Computed values

Pd₅Sn (No. 12); PET-OMat-S (machine-learned potential); unit-cell volume 192.1 Å³; number of atoms in the cell 12
Mo3WS12 (P1); HSE06 (remark: doubtful: it relaxed to a cell whose proportions differ from the given one's by over 8%); unit-cell volume 434.1 Å³; number of atoms in the cell 16
WNb₃Se₈ (No. 187); GFN1-xTB (tight binding); unit-cell volume (Z = 1) 216.4 Å³
Sc3CoRh2Pt6 (C2/m); HISS (remark: doubtful); unit-cell volume 367.8 Å³; number of atoms in the cell 24; volume per atom 15.33 Å³
Cs₂TlCuO₂ (No. 15); r²SCAN+U; unit-cell volume (48 atoms) 1298 Å³
MgLa₃N (No. 221); PBEsol+SOC; unit-cell volume 132.4 Å³; number of formula units Z 1
WTaSi₂ (No. 187); PBEsol; unit-cell volume 60.61 Å³; number of formula units Z 1
TiFe₄Si₃ (No. 229); r2SCAN; unit-cell volume 171.0 Å³; number of atoms in the cell 16